First-principles data

## Ag7Zn2GaSn2 (Cmmm, orthorhombic)
r2SCAN meta-GGA results
real part of the dielectric function at 633 nm: -20
imaginary part of the dielectric constant at a wavelength of 633 nm: 15

## C6H9N7O3 (P-1, triclinic)
r²SCAN+rVV10 results
formation energy: -0.21 eV atom⁻¹